Simulation summary

hexagonal BeO(10-10) deposited on fcc Rh(100) / r²SCAN+rVV10 (remark: an idealized interface; this method failed its lab check) / inverse interface capacitance with frozen ions -0.8 m²/F / added equivalent oxide thickness with frozen ions -0.3 Å
cubic ZrO2(110) (distorted by relaxation) deposited on face-centered cubic Ag(110) / r²SCAN+rVV10 (remark: an idealized interface; this method failed its lab check) / inverse interface capacitance with frozen ions 1.6 m²/F / added equivalent oxide thickness with frozen ions 0.5 Å
Fd-3m ZnGa2O4(110) on Pm-3m NiAl(110) / r²SCAN+rVV10 (remark: an idealized interface; this method failed its lab check) / inverse interface capacitance with frozen ions 0.6 m²/F / added equivalent oxide thickness with frozen ions 0.2 Å